DFT results

vdW-DF-cx predicts that Sr2AlTaO6 in I4/m has a conventional cell volume (Z = 2) of 236.6 Å³.
r2SCAN+SOC predicts that BeZnSi2As4 in I-4 has a conventional cell volume of 322.8 Å³, a number of formula units Z of 2 and a volume per atom of 20.17 Å³.
SevenNet-l3i5 (machine-learned potential) gives BAlAsSb in R3m a conventional cell volume (hexagonal axes) of 253.8 Å³ and a number of atoms in the cell of 12.
PBEsol gives Pt3NiGe4 in Pm a conventional cell volume of 123.6 Å³ and a number of formula units Z of 1.
PBEsol predicts that CdSn3Se4 in R-3m has a conventional cell volume (hexagonal axes, Z = 3) of 608.3 Å³ and a volume per atom of 25.35 Å³.
LDA predicts that α-Sr2CrO4 has a conventional cell volume of 171.6 Å³ and a number of formula units Z of 2.
rev-vdW-DF2 gives AuSe2 in P6_3/mmc a conventional cell volume (Z = 2) of 149.3 Å³ and a volume per atom of 24.88 Å³.
r²SCAN gives Cs2AuPS4 in Pbcm a conventional cell volume (32 atoms) of 1017 Å³.